compound & space group & case & functional & surface electron affinity [eV] \\
\hline
AgCuCdSiTe4 & I-4 & (103) surface, ending in Ag over Te, from the bulk band edges & r2SCAN+rVV10 & 4.25 \\
Ca3InN3 & P63/m & (0001) surface, 12.5 Å film & HISS+SOC & 2.60 \\
RbGaP & C2/m & (010) surface, 7.9 Å film & N12-SX & 1.36 \\
SnGeTe2 & R-3m, No. 166 & (10-11) surface plane, outermost layer a half-occupied layer of Ge, subsurface Te, from the bulk band edges & HSE06 & 3.87 \\
Cu2GaAlO4 & P-3m1, No. 164 & (10-11) surface plane, outermost layer a half-occupied layer of Ga, subsurface O, from the bulk band edges & HSE06 & 1.87 \\
BiF3 (bismuth trifluoride) & Cmcm, No. 63 & (100) surface plane, slab thickness = 9.5 Å & HISS+SOC & 2.66 \\
Sr2RuH6 & Fm-3m, No. 225 & (110) surface plane, slab thickness = 10.6 Å & rVV10 & 2.32 \\
CaZrO3 (calcium zirconate) & R-3c, No. 167 & (10-11) surface plane, outermost layer CaO, subsurface O, from the bulk band edges & HSE06 & 1.54 \\
half-Heusler HfPdSn & - & (100) surface plane, outermost layer a half-occupied layer of Pd, subsurface HfSn, from the bulk band edges & r²SCAN & 3.81 \\
cubic dizirconium carbide & - & (001) surface plane, slab thickness = 4.7 Å & r²SCAN & 3.44 \\
Ca10Al6Ge9 & R-3m & (01-12) surface, ending in Al over Ge, from the bulk band edges & r²SCAN & 3.28 \\
SO3 (sulfur trioxide) & P21/c, No. 14 & (10-1) surface plane, outermost layer 2 O, subsurface S, from the bulk band edges & r2SCAN+rVV10 & 3.52 \\
SrMgB2O5 & P21/c, No. 14 & (10-1) surface plane, outermost layer a half-occupied layer of Sr, subsurface Mg, O, O, O, B4O4, O, O, O, Mg and 2 Sr, from the bulk band edges & HSE06 & -0.80 \\
YHSe2 & P21/m, No. 11 & 2D sheet, layer number N = 1 & r2SCAN+rVV10 & 4.06 \\
SrCu2SiS4 & I-42m & (001) surface, ending in half a plane of Cu over 2 S, from the bulk band edges & r²SCAN & 3.34 \\
CaSiP2 & I-42d, No. 122 & (001) surface plane, outermost layer a half-occupied layer of P, subsurface CaSi, from the bulk band edges & r²SCAN & 3.20 \\